Calculated properties

## B2P2O7F2 [P21212, no. 18]
r2SCAN meta-GGA results
unit cell volume (Z = 2): 341.4 Å³
volume per atom: 13.13 Å³